We ran LAK on tetragonal GaAlBi2 in No. 115 and found that its conventional cell volume is 138.8 Å³ and its number of formula units Z is 1.
When orthorhombic Hg2SnSiP4 in No. 40 is calculated with PET-MAD-S 1.6 (machine-learned potential), the volume of the conventional unit cell is 745.7 Å³, the number of formula units Z is 4 and the volume per atom is 23.30 Å³.
We ran r2SCAN+D3(BJ) on monoclinic SiSeS in No. 4 and found that its unit cell volume (12 atoms) is 297.5 Å³.
When monoclinic RbKLiAs in No. 11 is calculated with MACE-MPA-0 (machine-learned potential), the unit-cell volume (8 atoms) is 261.7 Å³.
We ran DFT-HSE06 on orthorhombic MgZnHg2SeTe3 in No. 39 and found that its cell volume V is 1006 Å³, its number of formula units Z is 4 and its volume per atom is 31.43 Å³.
We ran DFT-HSE06 on monoclinic K15Sc7Ir8O30 in No. 12 and found that its volume of the conventional unit cell (120 atoms) is 1584 Å³ and its volume per atom is 13.20 Å³.
We ran DFT-PBEsol on Pd2Cd3HgAl2 in Pm and found that its conventional cell volume (8 atoms) is 147.0 Å³.
When fresnoite-type Ba2VSi2O8 is calculated with r2SCAN+U, the cell volume V (Z = 2) is 378.3 Å³.
We ran DFT-PBEsol on Ta8Nb2Ge5 in C2/m and found that its cell volume (30 atoms) is 531.8 Å³.
When SrCaNi2Zn in Imm2 is calculated with DFT-PBEsol, the unit cell volume (Z = 2) is 196.8 Å³.
When PtCoNi2Si4 in Pm is calculated with PW91, the unit cell volume (8 atoms) is 104.3 Å³.
We ran revPBE on rhombohedral ordered SnSe0.5Te0.5 in No. 166 and found that its unit-cell volume (hexagonal axes) is 369.8 Å³ and its number of atoms in the cell is 12.
When tetragonal BeZnS2 in No. 115 is calculated with PET-OMAD-S (machine-learned potential), the unit cell volume (4 atoms) is 66.28 Å³.
We ran DFT-r2SCAN on monoclinic Na2CdZrS4 in No. 10 and found that its unit-cell volume (8 atoms) is 168.2 Å³.
We ran DFT-PBEsol on rhombohedral BaBi2B2O7 in No. 155 and found that its unit-cell volume (hexagonal axes, 36 atoms) is 515.6 Å³ and its volume per atom is 14.32 Å³.
We ran vdW-DF3-opt2 on monoclinic MoO2 in P21/c and found that its volume of the conventional unit cell is 132.1 Å³, its number of formula units Z is 4 and its volume per atom is 11.01 Å³.
We ran DFT-PBEsol on trigonal ordered Cd0.5Zn0.5Se in No. 156 and found that its unit-cell volume (4 atoms) is 101.0 Å³ and its volume per atom is 25.24 Å³.
When cubic TiNiAs in No. 216 is calculated with r2SCAN+rVV10, the unit-cell volume is 176.8 Å³ and the number of atoms in the cell is 12.
We ran PET-OMat-S (machine-learned potential) on monoclinic TaNb3PN3 in No. 6 and found that its volume of the conventional unit cell is 98.72 Å³ and its number of atoms in the cell is 8.
We ran DFT-PBE on FeIr2Ni in P4/mmm and found that its volume of the conventional unit cell is 52.14 Å³ and its number of formula units Z is 1.
We ran DFT-r2SCAN on monoclinic Si3Te4 in No. 12 and found that its cell volume (14 atoms) is 368.3 Å³.
We ran DFT-r2SCAN on monoclinic Ag2Cr2SnS6 in No. 12 and found that its conventional cell volume (22 atoms) is 491.9 Å³.
We ran DFT-r2SCAN on orthorhombic SnMgSSe in No. 25 and found that its unit cell volume (4 atoms) is 95.37 Å³.
We ran r2SCANh on tetragonal Ba8MgZn7As8F8 in No. 119 and found that its conventional cell volume is 1384 Å³, its number of formula units Z is 2 and its volume per atom is 21.62 Å³.